Calculated properties

Task: estimate the DFT (r2SCAN) result for CeCuSi [P63/mmc, hexagonal].
Answer: elastic stiffness constant C11 163 GPa, elastic stiffness constant C12 33.9 GPa, elastic stiffness constant C13 51.8 GPa, elastic stiffness constant C33 118 GPa and elastic stiffness constant C44 50.7 GPa

Q: What does r2SCAN+rVV10 give for LuBiPo3 [R3m] (temperature: 300)?
A: The κ_L along the highest-κ direction at room temperature (r2SCAN, BTE) is 1.93 W/(m·K), the κ_L (avg., isotopically pure, 300 K, r2SCAN-BTE) is 1.57 W/(m·K), the four-phonon contribution to the total scattering rate of heat-carrying phonons at room temperature (BTE, r2SCAN) is 8.2 %, the phonon MFP at 50% of cumulative κ_L at room temperature from the Boltzmann transport equation with r2SCAN is 26.7 nm, the κ_L along a at room temperature (BTE, r2SCAN) is 1.93 W/(m·K) and the lattice thermal conductivity along the b axis at room temperature (BTE, r2SCAN) is 1.93 W/(m·K).

Q: What does r2SCAN+rVV10 give for hole self-trapping in cadmium diarsenide [I4122, tetragonal] (remark: no self-trapped carrier was found)?
A: The E_trap is 0.00 eV.

Q: What does DFT (r2SCAN) give for ordered Hf0.5Ti0.5Ni2 [F-43m, cubic]?
A: The Hf 5d projected DOS at the Fermi level (states/eV per Hf atom) is 0.63, the Ti 3d projected DOS at the Fermi level (states/eV per Ti atom) is 1.39 and the Ni 3d projected DOS at the Fermi level (states/eV per Ni atom) is 0.57.

Q: What does r2SCAN+rVV10 give for Ca5GaCl5 [C2/m, monoclinic]?
A: The hull distance is 54 meV per atom, the energy of cohesion is 3.86 eV/atom and the crystal density is 2.44 g/cm^3.

Q: What does DFT (r2SCAN) give for Y3MgN [Pm-3m, cubic]?
A: The electric field gradient V_zz at Y is -13.1 ×10²¹ V/m², the asymmetry parameter of the electric field gradient at Y is 0.00, the electric field gradient V_zz at Mg is 0.00 ×10²¹ V/m² and the electric field gradient V_zz at N is 0.00 ×10²¹ V/m².

Q: What does r2SCAN + SOC give for CB electrons in Ca6HfS8 [Fm-3m, cubic]?
A: The highest power factor normalised by the relaxation time at room temperature with a Seebeck coefficient of magnitude no less than 100 microvolts per K is 9.6 ×10¹⁰ W/(m K² s).

Task: estimate the DFT (r2SCAN) result for the (001) YPd2Si2 surface [I4/mmm, tetragonal] (outermost layer half a layer of Si, subsurface 2 Pd).
Answer: E_vac − E_F 4.7 eV

Q: What does hybrid DFT (HSE06) give for Bi(TeO3)I [P21/c, monoclinic]?
A: The computed energy band gap is 3.3 eV.

Task: estimate the DFT (r2SCAN) result for the (10-11) Cu3MgFe2O8 surface [R-3m, rhombohedral] (outermost layer Cu, subsurface Fe and, on the other side, outermost layer Fe, subsurface 3 O).
Answer: mean specific surface energy 1.63 J/m² and average of the principal surface stresses (mean of both faces, tension positive) -0.1 N/m

Q: What does DFT (r2SCAN) give for YMn4Ga4Al4 [I4/mmm, tetragonal]?
A: The log-log slope of magnetic moment versus volume is 1.93 and the bulk modulus under hydrostatic loading is 76.5 GPa.

Q: What does DFT (r2SCAN) give for CuHfF6 [C2/m, monoclinic]?
A: The total magnetic moment per atom is 0.0 μB per atom.